Calculated properties

DFT (r2SCAN) predicts that LuOBr (R-3m) has a magnetic moment of 0.00 μ_B/atom.
PET-OMAD-S (machine-learned potential) gives monoclinic YScB4N6 (Cm, no. 8) a lowest zone-centre optic mode frequency (negative when imaginary) of 116.6 cm⁻¹.
DFT (LDA) predicts that triclinic Sc2ZrO5 (P-1, no. 2) has a clamped-ion dielectric permittivity ε(∞) of 4.95, a minimum optical phonon frequency at q = 0 of 121 cm⁻¹, a highest zone-centre vibrational frequency including the LO shift of 753 cm⁻¹ and an average frequency of the IR-active modes of 264 cm⁻¹.
DFT-PBEsol gives hexagonal CaBC (P-6m2, no. 187) a calculated density of 3.44 g/cm³ and an electronic density of states at the Fermi level N(EF) of 0.26 per eV per atom.
DFT-PBEsol gives MgS2 (Pa-3) (remark: doubtful) a directionally averaged hole effective mass (harmonic mean) of 0.946 mₑ.
DFT (LDA) predicts that gamma-TiAl (P4/mmm) has a lowest zone-centre optic mode frequency (negative when imaginary) of 274.0 cm⁻¹.
PBEsol+DMFT at 600 K gives tetragonal NaFeO2 (I-42d, no. 122) (double counting: following, kelvin: 600) a magnetic-ion contribution to the states at the poorer edge of the DMFT gap (0 if there is no gap or a wide band sets it) of 49 %.
DFT-PBEsol predicts that rhombohedral LiNiSb (R-3m, no. 166) has a calculated density of 6.31 g/cm³ and an electronic density of states at the Fermi level N(EF) of 0.41 per eV per atom.
r2SCAN+rVV10 gives Ba4HgZnP4 (Cm) a computed Eg (direct) of 0.63 eV.
r2SCAN+D4 predicts that Sb2Te3 (P4/m) has a calculated density of 6.58 g/cm³, a signed distance to the hull of all other phases (positive above) of 278 meV per atom and an electronic density of states at the Fermi level N(EF) of 0.58 per eV per atom. In experiments on Sb2Te3 (trigonal, R-3m), the density is 6.47 g/cm³.
DFT-PBEsol gives In2AlN3 (I-4m2) a lowest zone-centre optic mode frequency (negative when imaginary) of 103.4 cm⁻¹, a lattice thermal conductivity at 300 K, averaged over x, y and z of 69.94 W/m·K, a lattice thermal conductivity κ⊥ (normal to c) at 300 K of 80.88 W/m·K and an average lattice thermal conductivity of the isotopically pure crystal at 300 K of 70.51 W/m·K.
DFT-PBEsol gives tetragonal LaRuBH (P4/nmm, no. 129) a phonon contribution to the resistivity at T = 300 K along the best-conducting axis of 107.76 μΩ cm, a ρ_max/ρ_min over crystal directions of 4.19, a resistivity due to phonon scattering at 77 K, calculated with Ziman's formula of 24.52 μΩ cm, a relative temperature coefficient of the electron-phonon resistivity, d(ln ρ)/dT, at 300 K of 0.37 % per K, a τ_Drude(300 K) of 4.8 fs and a ħω_p (PBEsol) of 2.67 eV.